1. AuPdTi2 [No. 225]: r²SCAN volume of the conventional unit cell (Z = 4) 262.0 Å³
2. Cd3MnS2Se2 [C2/m]: PBEsol volume of the conventional unit cell 323.5 Å³, number of atoms in the cell 16
3. Cu5Pt [No. 189]: r²SCAN volume of the conventional unit cell (6 atoms) 73.34 Å³, volume per atom 12.22 Å³
4. InAlRb2As2O [No. 1]: PBEsol volume of the conventional unit cell (7 atoms) 178.0 Å³
5. Al2GaIr [No. 63]: r2SCAN+rVV10 volume of the conventional unit cell 241.6 Å³, number of atoms in the cell 16
6. BaIr2Sn2 [P4/nmm]: r²SCAN volume of the conventional unit cell 232.7 Å³, number of atoms in the cell 10
7. NiPt7 [No. 225]: r²SCAN (remark: doubtful) volume of the conventional unit cell 476.5 Å³, number of formula units Z 4, volume per atom 14.89 Å³
8. TaHf3C2N2 [No. 123]: r2SCAN+SOC volume of the conventional unit cell 93.37 Å³, number of atoms in the cell 8
9. In8IrCo3 [No. 89]: PBEsol volume of the conventional unit cell 222.9 Å³, number of atoms in the cell 12
10. delafossite CuRhO2 [R-3m]: r²SCAN volume of the conventional unit cell (hexagonal axes) 141.1 Å³, number of formula units Z 3
11. Mn2RbCl5 [No. 191]: r2SCAN+U volume of the conventional unit cell (Z = 1) 301.2 Å³, volume per atom 37.65 Å³
12. AgSbSe2 [No. 166]: r2SCAN+rVV10 volume of the conventional unit cell (hexagonal axes) 281.0 Å³, number of formula units Z 3
13. SnHfSe2Te2 [No. 6]: r2SCAN+rVV10 volume of the conventional unit cell 178.0 Å³, number of formula units Z 1
14. VZr3N4 [Cmmm]: PBE volume of the conventional unit cell 183.5 Å³, number of formula units Z 2
15. ZrHf4O10 [No. 12]: SevenNet-l3i5 (machine-learned potential) volume of the conventional unit cell 329.9 Å³, number of atoms in the cell 30, volume per atom 11.00 Å³
16. Hf6VAs2 [P-62m]: PET-MAD-S 1.6 (machine-learned potential) volume of the conventional unit cell (Z = 1) 172.1 Å³
17. SnPbBaLi [No. 63]: r²SCAN volume of the conventional unit cell (16 atoms) 488.8 Å³
18. Nb2ZrHfO8 [No. 25]: PW91 volume of the conventional unit cell 133.2 Å³, number of atoms in the cell 12
19. Mn2AsO5H [No. 58]: r2SCAN+U volume of the conventional unit cell (Z = 4) 471.6 Å³
20. NiTaB2 [No. 62]: r²SCAN volume of the conventional unit cell 151.5 Å³, number of formula units Z 4
21. Al2ZnTe4 [No. 121]: r2SCAN+rVV10 volume of the conventional unit cell 423.8 Å³, number of atoms in the cell 14
22. AlCuLu [No. 189]: r²SCAN volume of the conventional unit cell 160.8 Å³, number of atoms in the cell 9
23. InNb4B2As [No. 187]: r²SCAN volume of the conventional unit cell 126.1 Å³, number of atoms in the cell 8
24. Au2Ge [No. 194]: PET-OMat-S (machine-learned potential) volume of the conventional unit cell 110.8 Å³, number of atoms in the cell 6